Calculated properties

Sr2NiO3 [#71] by the study of doping limits (r²SCAN+rVV10, against HSE06's band edges) -> upper limit of the Fermi level under n-type doping, measured down from the CBM -0.50 eV
CdIn2SnAs4 [I-42m] by the study of doping limits (r²SCAN, against HSE06's band edges) -> upper limit of the Fermi level under n-type doping, measured down from the CBM -0.682 eV, p-type Fermi-level pinning energy above the valence-band maximum 0.20 eV
Sr5Cu6O8 [#229] by the study of doping limits (r²SCAN, against HSE06's band edges) -> upper limit of the Fermi level under n-type doping, measured down from the CBM 1.58 eV
HgAl2Te4 [I-4] by the study of doping limits (r²SCAN, against HSE06's band edges) -> upper limit of the Fermi level under n-type doping, measured down from the CBM 0.23 eV, p-type Fermi-level pinning energy above the valence-band maximum 0.45 eV
SrTbF5 [#15] by the study of doping limits (r²SCAN, against HSE06's band edges) -> upper limit of the Fermi level under n-type doping, measured down from the CBM 0.89 eV, p-type Fermi-level pinning energy above the valence-band maximum 0.79 eV
Li2CdSnTe4 [#82] by the study of doping limits (r²SCAN, against HSE06's band edges) -> upper limit of the Fermi level under n-type doping, measured down from the CBM 0.48 eV, p-type Fermi-level pinning energy above the valence-band maximum 0.54 eV, doping limit (lesser of n-type and p-type) 0.48 eV